Computed values

Within r²SCAN, hexagonal Au5Ca (space group P6/mmm) is found to have a conventional cell volume of 123.8 Å³ and a number of formula units Z of 1.
Within GFN1-xTB (tight binding), monoclinic Sn5Si3 (space group Cm) is found to have a unit cell volume of 463.0 Å³, a number of formula units Z of 2 and a volume per atom of 28.94 Å³.
Within LDA, orthorhombic MgCaSrAsP (space group Cmc2_1) is found to have a unit cell volume of 481.6 Å³ and a number of formula units Z of 4.
GaBN2 (space group P3m1) was studied in MACE-MPA-0 (machine-learned potential), where its cell volume (4 atoms) equals 34.80 Å³.
Within r²SCAN, hexagonal Ru12Zr2Si7 (space group P-6) is found to have a unit cell volume of 300.3 Å³, a number of formula units Z of 1 and a volume per atom of 14.30 Å³.
Within SevenNet-l3i5 (machine-learned potential), rhombohedral PbZrSr2O6 (space group R3) is found to have a unit cell volume (hexagonal axes, Z = 3) of 446.6 Å³ and a volume per atom of 14.89 Å³.
Within r²SCAN, WC-type ZrSe is found to have a unit cell volume (2 atoms) of 40.25 Å³.
cubic Ti3SiC (space group Pm-3m) was studied in OFR2, where its volume of the conventional unit cell equals 69.04 Å³ and its number of formula units Z equals 1.
rhombohedral GaCuO2 (space group R3m) was studied in MACE-MPA-0 (machine-learned potential), where its volume of the conventional unit cell (hexagonal axes, 12 atoms) equals 151.2 Å³ and its volume per atom equals 12.60 Å³.
tetragonal Ir4LiCsGe4 (space group P4/mmm) was studied in GGA-PBE, where its unit cell volume (10 atoms) equals 215.4 Å³.
La2ScRu (space group Pnma) was studied in GGA-PBEsol, where its volume of the conventional unit cell (16 atoms) equals 417.0 Å³ and its volume per atom equals 26.06 Å³.
orthorhombic RuCoW (space group Imm2) was studied in GGA-PBEsol, where its cell volume V (6 atoms) equals 78.89 Å³.
Within SCAN+rVV10, hexagonal KICl2 (space group P6_3/mmc) is found to have a cell volume (8 atoms) of 318.9 Å³ and a volume per atom of 39.87 Å³.
orthorhombic Mo2SSe3 (space group Imm2) was studied in PET-OMAD-S+D3(BJ) (machine-learned potential), where its unit cell volume equals 434.2 Å³ and its number of formula units Z equals 4.
Within r²SCAN, monoclinic Au3Sr2Si (space group Cm) is found to have a volume of the conventional unit cell (12 atoms) of 283.8 Å³.
rhombohedral Cd2BaLi2Ge2 (space group R-3m) was studied in r²SCAN, where its cell volume (hexagonal axes) equals 479.6 Å³, its number of formula units Z equals 3 and its volume per atom equals 22.84 Å³.
Within MACE-MPA-0 (machine-learned potential), trigonal Sc2YN3 (space group P-3m1) is found to have a unit cell volume (Z = 1) of 75.75 Å³ and a volume per atom of 12.63 Å³.
tetragonal TiZrHf2O8 (space group I-42m) was studied in GGA-PBEsol, where its unit-cell volume (24 atoms) equals 258.0 Å³.
monoclinic Sn3HfS6Se2 (space group C2) was studied in GGA-PBEsol, where its volume of the conventional unit cell equals 570.5 Å³ and its number of atoms in the cell equals 24.
tetragonal AuCuRb2C4 (space group P4/mmm) was studied in r²SCAN, where its volume of the conventional unit cell (Z = 1) equals 204.4 Å³.
Within r²SCAN, tetragonal Li2CN2 (space group I4/mmm) is found to have a cell volume V of 117.7 Å³, a number of atoms in the cell of 10 and a volume per atom of 11.77 Å³.
Within r²SCAN, monoclinic FrTaP2O8 (space group C2/m) is found to have a cell volume V of 417.4 Å³ and a number of atoms in the cell of 24.
alpha-Al was studied in GGA-PBE, where its cell volume V (4 atoms) equals 66.22 Å³.
ZrGaInAl (space group Pmmm) was studied in GGA-PBEsol, where its conventional cell volume equals 74.28 Å³ and its number of formula units Z equals 1.